Task: estimate the DFT (PBEsol) result for Li_Nb in Nb3Se4 in P63/m, no. 176 (sublattice concentration 1/12).
Answer: a-axis lattice constant 10.02 Å, lattice parameter c 3.463 Å, average bond length at the dopant site (8 nearest neighbors) 2.744 Å and relative variation of the volume per atom 0.815 %

Task: estimate the HSE06 hybrid DFT result for Tl3Sc2PuS6 in C2/m, no. 12.
Answer: calculated min. direct gap 1.83 eV